Computed values

r2SCAN run on CsAgCdO2 (Cmme) finished: E_hull = 73 meV atom⁻¹, cohesive energy of the solid = 3.01 eV/atom, crystallographic density D_x = 6.04 g/cm3
r2SCAN+rVV10 run on monoclinic CuAsF5 (C2/c) finished: E_hull = 59 meV atom⁻¹, cohesive energy of the solid = 3.71 eV/atom, crystallographic density D_x = 4.25 g/cm3
r2SCAN run on monoclinic PdK3F6 (P2_1/c) finished: E_hull = 8 meV atom⁻¹, cohesive energy of the solid = 3.66 eV/atom, crystallographic density D_x = 3.28 g/cm3
r2SCAN run on tetragonal Zn3Ba2As2O2 (I4/mmm) finished: E_hull = 6 meV atom⁻¹, cohesive energy of the solid = 3.68 eV/atom, crystallographic density D_x = 6.27 g/cm3
r2SCAN+rVV10 run on triclinic C12H8CdN2O5 (P-1) finished: E_hull = 183 meV atom⁻¹, cohesive energy of the solid = 5.28 eV/atom, crystallographic density D_x = 2.27 g/cm3
r2SCAN run on rhombohedral Pm3Nd5N8 (R-3m) (remark: 4f levels left out) finished: E_hull = 1 meV atom⁻¹, crystallographic density D_x = 7.77 g/cm3
r2SCAN+rVV10 run on RbSrHgBr5 (C2/c) finished: E_hull = 69 meV atom⁻¹, cohesive energy of the solid = 2.93 eV/atom, crystallographic density D_x = 4.25 g/cm3, ΔH_f (incl. SOC) = -1.565 eV/atom
r2SCAN+rVV10 run on orthorhombic Sn2UCuS5 (Cmc2_1) finished: E_hull = 64 meV atom⁻¹, cohesive energy of the solid = 4.48 eV/atom, crystallographic density D_x = 5.52 g/cm3, ΔH_f (incl. SOC) = -0.879 eV/atom
r2SCAN+rVV10 run on triclinic C18H14Br4N2O6 (P-1) finished: E_hull = 252 meV atom⁻¹, cohesive energy of the solid = 4.93 eV/atom, crystallographic density D_x = 2.27 g/cm3
r2SCAN+rVV10 run on C12H22Br2 (C2/c) finished: E_hull = 82 meV atom⁻¹, cohesive energy of the solid = 4.21 eV/atom, crystallographic density D_x = 1.76 g/cm3
r2SCAN run on trigonal Np2AgK3O9 (P-3m1) finished: E_hull = 83 meV atom⁻¹, cohesive energy of the solid = 4.92 eV/atom, crystallographic density D_x = 5.99 g/cm3, ΔH_f (incl. SOC) = -2.318 eV/atom
r2SCAN run on triclinic BaAgS2O8 (P-1) finished: E_hull = 25 meV atom⁻¹, cohesive energy of the solid = 4.50 eV/atom, crystallographic density D_x = 4.44 g/cm3